First-principles data

monoclinic Ba<sub>2</sub>ZnSi<sub>2</sub>O<sub>7</sub> in C2/c was studied in DFT (r2SCAN), where its mean electron effective mass equals 0.44 m_e.

Within hybrid DFT (HSE06), LiY2NbO6 in P21/c is found to have a calculated band gap of 5.15 eV.

tetragonal Sc<sub>2</sub>CoPt<sub>3</sub>Si<sub>4</sub> in P-4m2 was studied in DFT (r2SCAN), where its states at the Fermi level equals 0.43 per eV per atom.

Within PET-OMat-S (machine-learned potential), Ir2CuAl in Fm-3m (remark: without LO-TO splitting) is found to have a highest zone-center phonon frequency of 309 cm-1.

Within DFT (r2SCAN), hexagonal Sc<sub>6</sub>RhSb<sub>2</sub> in P-62m is found to have a states at Fermi level with spin-orbit coupling of 0.57 per eV per atom.

monoclinic CaPdGe<sub>3</sub> in P2/m was studied in DFT (r2SCAN), where its states at the Fermi level per eV per atom of its element (Ca 3d) equals 0.24, its states at the Fermi level per eV per atom of its element (Pd 4d) equals 0.17, its states at the Fermi level per eV per atom of its element (Ge 4s) equals 0.034 and its states at the Fermi level per eV per atom of its element (Ge 4p) equals 0.27.

Within r²SCAN+rVV10, a cubic cesium(110)/tetragonal indium bismuthide (102) junction is found to have a work of separation of 1.01 J/m², a shortest distance across of 3.52 Å and a contact potential of -2.08 eV.

cubic SrPd<sub>4</sub>Ag in F-43m was studied in MACE-MPA-0 (machine-learned potential), where its formation energy equals -0.33 eV/atom.

monoclinic MnAu<sub>3</sub>Al in P2<sub>1</sub>/m was studied in DFT-PBEsol, where its net magnetic moment equals 0.79 μB/atom.

Within DFT (r2SCAN), orthorhombic Sr<sub>2</sub>Ag<sub>3</sub>Zn<sub>5</sub> in Ibam is found to have a states at the Fermi level per eV per atom of its element (Sr 4d) of 0.70, a states at the Fermi level per eV per atom of its element (Ag 4d) of 0.032 and a states at the Fermi level per eV per atom of its element (Zn 3d) of 0.005.

The point defect N<sub>O</sub> in monoclinic GeAs<sub>2</sub>O<sub>4</sub> in P2<sub>1</sub>/c (site 4e at 0.17 0.23 0.81) was studied in r²SCAN with HSE06 band edges, where its transition level above valence band (0/-1) equals 1.48 eV and its transition level below conduction band (0/-1) equals 2.50 eV.

monoclinic Sr<sub>3</sub>Eu<sub>3</sub>Mg<sub>2</sub>Si<sub>4</sub>O<sub>16</sub> in P2/c (temperature: 300) was studied in DFT (r2SCAN) (remark: without scattering by spins), where its mean lattice thermal conductivity with one isotope of each element at 300 K by the Boltzmann equation in r2SCAN equals 1.34 W/(m K).